Conduction electrons in Te (space group R$\bar{3}$) was studied in HSE06 + SOC, where its Seebeck coefficient at 300 K (doping 1e+18 per cm³) equals -480 μV/K, its Seebeck coefficient at 300 K (doping 1e+19 per cm³) equals -291 μV/K, its Seebeck coefficient at 300 K (doping 1e+20 per cm³) equals -153 μV/K and its Seebeck coefficient at 300 K (doping 1e+21 per cm³) equals -68 μV/K.
Within r²SCAN + SOC, holes in SiO2 (space group Cc) is found to have a Seebeck coefficient at 300 K (doping 1e+18 per cm³) of 736 μV/K, a Seebeck coefficient at 300 K (doping 1e+19 per cm³) of 538 μV/K, a Seebeck coefficient at 300 K (doping 1e+20 per cm³) of 342 μV/K and a Seebeck coefficient at 300 K (doping 1e+21 per cm³) of 154 μV/K.